When NdCoSi$_{2}$ (space group Cmcm) is calculated with r2SCAN meta-GGA, the conventional cell volume is 273.8 Å³, the number of formula units Z is 4 and the volume per atom is 17.11 Å³.
When HLuO$_{2}$ (space group Pmn2$_{1}$) is calculated with DFT (PBE), the unit-cell volume (Z = 2) is 89.32 Å³.
We ran PET-MAD-S 1.6 (machine-learned potential) on InGaPAs (space group P3m1) and found that its unit cell volume (4 atoms) is 97.13 Å³ and its volume per atom is 24.28 Å³.
When YAl3O6 (space group C2/m) is calculated with DFT (PBE), the conventional cell volume is 233.5 Å³ and the number of atoms in the cell is 20.
We ran r2SCAN+rVV10 on ThIrSi$_{3}$ (space group I4mm) and found that its cell volume V (Z = 2) is 175.8 Å³ and its volume per atom is 17.58 Å³.
When RbScO$_{2}$ (space group R$\bar{3}$m) is calculated with optB88-vdW, the cell volume V (hexagonal axes) is 177.4 Å³ and the number of atoms in the cell is 12.
We ran HSE06 hybrid DFT on K2NiF4-type Ba$_{2}$SnO$_{4}$ and found that its unit-cell volume (14 atoms) is 228.8 Å³.
We ran GFN1-xTB (tight binding) on PtSe$_{2}$ (space group Fd$\bar{3}$m) and found that its cell volume is 1063 Å³, its number of atoms in the cell is 48 and its volume per atom is 22.15 Å³.
When KSrCO3F (space group P-6m2) is calculated with PET-OMat-S+D3(BJ) (machine-learned potential), the volume of the conventional unit cell is 113.8 Å³, the number of atoms in the cell is 7 and the volume per atom is 16.26 Å³.
We ran DFT (PBEsol) on Co$_{4}$NiRuCu$_{2}$ (space group P2/m) and found that its volume of the unit cell is 88.77 Å³, its number of atoms in the cell is 8 and its volume per atom is 11.10 Å³.
When Mo$_{4}$S$_{5}$Te$_{2}$Se (space group Pm) is calculated with DFT-LDA, the unit cell volume is 230.5 Å³ and the number of formula units Z is 1.
We ran r2SCAN meta-GGA on SrDyF$_{5}$ (space group C2/c) and found that its unit cell volume (Z = 4) is 378.8 Å³.
When HfGaAl$_{2}$ (space group P4/mmm) is calculated with revTPSS, the unit cell volume (4 atoms) is 65.90 Å³ and the volume per atom is 16.48 Å³.
We ran optB86b-vdW on Sb$_{2}$TeSeBr$_{2}$ (space group Pm) and found that its unit cell volume is 188.7 Å³, its number of atoms in the cell is 6 and its volume per atom is 31.45 Å³.
We ran DFT (PBEsol) on CrRu$_{3}$ (space group Imm2) and found that its volume of the conventional unit cell (8 atoms) is 103.0 Å³.
When Ir4RhCu2 (space group Immm) is calculated with PET-OMAD-S (machine-learned potential), the unit cell volume (Z = 2) is 186.0 Å³.